Within DFT (r2SCAN), YRuGa₃ in Pm3̄m, #221 is found to have a modulus of rigidity (G) of 65.8 GPa, an elastic modulus of 167 GPa, a Poisson coefficient of 0.27, a theoretical density of 7.63 g/cc, a bulk modulus under hydrostatic loading of 121 GPa and an elastic anisotropy (universal index) of 0.39.
MgZrN₂ in I4₁/amd, #141 was studied in DFT (r2SCAN), where its theoretical density equals 5.21 g/cc, its energy relative to the most stable decomposition products equals -112 meV/atom and its atomisation energy per atom equals 5.85 eV atom⁻¹.
a (100)-oriented cubic SrZrO₃ surface in Pm3̄m, #221 (SrO termination above ZrO₂, from the bulk band edges) was studied in DFT (r2SCAN), where its surface electron affinity (EA) equals 0.88 eV.
Within r2SCAN+U, ZnV₃O₈ in Iba2, #45 (600 K) is found to have a median mean free path (MFP) of heat-conducting phonons of 7.3 nm, a median group velocity of heat-carrying phonons of 3.0 km s⁻¹ and a κ-weighted median phonon relaxation time of 2.6 ps.
MgZn2F6 in P-31m was studied in DFT (r2SCAN), where its rms displacement of Mg along c at 298 K equals 0.078 angstrom, its u_rms of Mg perpendicular to c at 298 K equals 0.081 angstrom, its rms displacement of Zn along c at 298 K equals 0.099 angstrom, its u_rms of Zn perpendicular to c at 298 K equals 0.079 angstrom, its rms displacement of F along c at 298 K equals 0.098 angstrom and its u_rms of F perpendicular to c at 298 K equals 0.094 angstrom.
TlOF in Pnma was studied in DFT (r2SCAN), where its energy above the ground-state hull equals 0.0 meV/atom, its atomisation energy per atom equals 3.33 eV atom⁻¹, its theoretical density equals 9.86 g/cc and its SOC-corrected formation energy equals -1.357 eV atom⁻¹. In experiments on TlOF (cubic, I213), the density is 9.9 g/cm³.
Within DFT (r2SCAN), Mg₅CdO₆ in C2/m, #12 (600 K) is found to have a cubic anharmonic force as a percentage of the harmonic force at classical thermal displacements of 19 and a Γ_4ph as a percentage of Γ_total for heat-carrying phonons of 12.
Within hybrid DFT (HSE06), Re on Mo's site next to Se on S's site in 2H-MoS2 in P63/mmc is found to have a total magnetic moment in charge state +1 of 0 μB, a total magnetic moment in charge state 0 of 1 μB and a total magnetic moment in charge state -1 of 0 μB.
Within hybrid DFT (HSE06), Sb₂GaN₂As in P3m1, #156 (in the In₂GaN₂As lattice) is found to have an average DOS within approximately ±0.2 eV of the Fermi level of 0.287 states/eV per atom.
Li₂BaSiSSe₃ in Cm, #8 was studied in r2SCANh, where its calculated largest energy gap near the Fermi level equals 3.108 eV and its calculated E_gap (HOMO-LUMO) equals 3.108 eV.
Within hybrid DFT (HSE06), Cs3AlO3 in P21/c is found to have a calculated minimum direct band gap of 3.97 eV.
Sc₃IrPd₂Sn₃ in P6̄2m, #189 was studied in DFT (r2SCAN), where its unscreened Drude plasma energy equals 3.09 eV, its lowest principal unscreened plasma frequency equals 1.36 eV, its energy of the lowest plasmon mode equals 14.07 eV, its fraction of incident sunlight absorbed by an opaque specimen equals 49 %, its VLT (10 nm film) equals 18 % and its bandwidth of hyperbolic dispersion equals 0.51 eV.
Within PBEsol+DMFT at 600 K with a fixed double counting, Ni2Pd4CuAg in P4/mmm (double counting: fixed, bands: pbesol, kelvin: 600) is found to have a magnetic-ion contribution to the states at the poorer edge of the DMFT gap (0 if there is no gap or a wide band sets it) of 0.00 %.
Within rVV10, ordered Hf₀.₅Zr₀.₅S₂ in P2/m, #10 (uniaxially strained by -2% along [010]) (remark: without LO-TO splitting) is found to have a highest Γ-point phonon frequency of 332 cm⁻¹.
Within DFT (r2SCAN), Mg₃Cu₈Ag in P3m1, #156 is found to have an ε″ (interband, 3 eV) of 6.3 and an ε″ (interband, 5 eV) of 3.7.
Within r2SCAN+rVV10, LiZnGaAs2 in P-4m2 is found to have a calculated band gap Eg of 0.77 eV.